DFT results

## tetragonal Cr5C4 (I4/m, No. 87)
r²SCAN results
mass density: 5.89 g cm⁻³
energy relative to the most stable decomposition products: 37 meV atom⁻¹
cohesive energy Ec: 5.29 eV/atom
D(EF): 0.58 per eV per atom

## tetragonal Bi2CaS2F4 (I4/mmm, No. 139)
r²SCAN results
mass density: 6.71 g cm⁻³

## cubic Sn3Mg (Pm-3m, No. 221)
GGA-PBEsol results
mass density: 6.31 g cm⁻³
energy relative to the most stable decomposition products: 17 meV atom⁻¹
D(EF): 0.37 per eV per atom

## W2Mo2Fe3 (P6/mmm)
r²SCAN results
mass density: 12.56 g cm⁻³
energy relative to the most stable decomposition products: 138 meV atom⁻¹
cohesive energy Ec: 5.75 eV/atom
D(EF): 0.91 per eV per atom

## orthorhombic BaZnC2N4 (Pbca, No. 61)
r2SCAN+rVV10 results
mass density: 3.93 g cm⁻³
energy relative to the most stable decomposition products: -35 meV atom⁻¹
cohesive energy Ec: 5.43 eV/atom

## tetragonal Zr2PON (P4/nmm, No. 129)
r2SCAN+rVV10 results
mass density: 5.48 g cm⁻³
energy relative to the most stable decomposition products: 244 meV atom⁻¹
cohesive energy Ec: 6.68 eV/atom

## Zr2CuSi (I-4m2)
r²SCAN results
mass density: 6.37 g cm⁻³
energy relative to the most stable decomposition products: 37 meV atom⁻¹
cohesive energy Ec: 5.60 eV/atom
D(EF): 0.62 per eV per atom

## HfTi4Ta4W (P4/m)
r²SCAN results
mass density: 11.93 g cm⁻³
energy relative to the most stable decomposition products: 152 meV atom⁻¹
cohesive energy Ec: 6.35 eV/atom
D(EF): 1.46 per eV per atom

## tetragonal Pt3Ge (I4/mcm, No. 140)
r²SCAN results
mass density: 17.88 g cm⁻³
average distance from each atom to its closest neighbor: 2.563 angstrom
unit cell dimension a: 5.532 angstrom
cell length c: 7.986 angstrom
average distance from the Pt site to the atoms in its nearest-neighbour shell: 2.832 angstrom

## tetragonal SnMgCu2S4 (I-42m, No. 121)
r2SCAN+rVV10 results
mass density: 4.06 g cm⁻³
energy relative to the most stable decomposition products: 29 meV atom⁻¹
cohesive energy Ec: 3.96 eV/atom

## hexagonal TlPdLa (P-62m, No. 189)
r²SCAN results
mass density: 10.12 g cm⁻³
energy relative to the most stable decomposition products: -33 meV atom⁻¹
cohesive energy Ec: 4.12 eV/atom
D(EF): 0.71 per eV per atom

## LaAu2As2 (Cmcm)
r²SCAN results
mass density: 10.5 g cm⁻³